Computed values

formula & symmetry & method & result \\
\hline
B1 lithium bromide & - & r2SCAN+rVV10 & unit-cell volume (Z = 4) 161.0 Å³; volume per atom 20.12 Å³ \\
Fr1 Lu1 Te2 & No. 194 & r²SCAN & unit cell volume (8 atoms) 313.5 Å³ \\
As1 In5 N4 & No. 160 & PET-MAD-S 1.6 (machine-learned potential) & volume of the conventional unit cell (hexagonal axes, 30 atoms) 528.3 Å³; volume per atom 17.61 Å³ \\
Cu1 Rb1 Te1 & No. 187 & PET-OMat-S (machine-learned potential) & cell volume (Z = 1) 95.21 Å³ \\
PbHfF6 & Fm-3m & r²SCAN & volume of the unit cell 709.4 Å³; number of formula units Z 4 \\
Cu1 Ga2 Li1 S2 Se2 & No. 5 & DFT-LDA & volume of the unit cell (Z = 2) 317.5 Å³ \\
Cs3 Ni1 O6 & No. 2 & r2SCAN+U & unit cell volume (20 atoms) 459.2 Å³; volume per atom 22.96 Å³ \\
Ca1 La2 Se6 Zr1 & No. 58 & r²SCAN & volume of the conventional unit cell (40 atoms) 1068 Å³ \\